{"compound": "Al₂SrAs₂", "space_group": "#194", "method": "r2SCAN+rVV10", "magnetic moment [μB/formula unit]": 0.00}
{"compound": "Nb₂HfScC₄", "space_group": "#160", "method": "r²SCAN", "magnetic moment [μB/formula unit]": 0.00}
{"compound": "WMo6", "space_group": "R-3m", "method": "r2SCAN+D4", "magnetic moment [μB/formula unit]": 0.00}
{"compound": "NiGe₃P₄", "space_group": "#215", "method": "r2SCAN+rVV10", "magnetic moment [μB/formula unit]": 0.00}
{"compound": "Zr₂CaO₅", "space_group": "#15", "method": "r²SCAN", "magnetic moment [μB/formula unit]": 0.00}
{"compound": "MoV₂TaO₆", "space_group": "#146", "method": "GGA-PBEsol", "remark": "other calculations of this phase find no net moment", "magnetic moment [μB/formula unit]": 3.15}
{"compound": "MnTiTe₄", "space_group": "#164", "method": "r2SCAN+rVV10", "magnetic moment [μB/formula unit]": 3.12}
{"compound": "WCrN₂", "space_group": "#164", "method": "r²SCAN", "magnetic moment [μB/formula unit]": 0.00}
{"compound": "Ta₂K₄Se₉", "space_group": "#13", "method": "r²SCAN", "magnetic moment [μB/formula unit]": 0.00}
{"compound": "CoLiCs₂Cl₆", "space_group": "#166", "method": "r2SCAN+rVV10", "magnetic moment [μB/formula unit]": 0.00}
{"compound": "Mn3Sn", "space_group": "P63/mmc", "method": "LDA", "remark": "other calculations of this phase find no net moment", "magnetic moment [μB/formula unit]": 4.42}
{"compound": "BiRbSe₂", "space_group": "#166", "method": "r2SCAN+rVV10", "magnetic moment [μB/formula unit]": 0.00}
{"compound": "CrK₂OCl₅", "space_group": "#8", "method": "vdW-DF-cx", "remark": "another spin order may be lower", "magnetic moment [μB/formula unit]": 1.00}
{"compound": "MgCa₂P₂", "space_group": "#72", "method": "LAK", "magnetic moment [μB/formula unit]": 0.00}
{"compound": "Al₁₆ZnSr₇Si₁₆O₆₄", "space_group": "#1", "method": "LDA", "magnetic moment [μB/formula unit]": 0.00}
{"compound": "SnPb₄In₂", "space_group": "#2", "method": "r2SCAN+rVV10", "magnetic moment [μB/formula unit]": 0.00}